r²SCAN predicts that AgZnAl2 [R3m] has an E_hull of 16 meV per atom, a cohesive energy E_c of 2.89 eV per atom, an electronic density of states at the Fermi level N(E_F) of 0.18 per eV per atom, a Sommerfeld parameter γ from the bare DOS at E_F of 1.68 mJ/(mol K²) and a mass density of 5.96 g cm⁻³.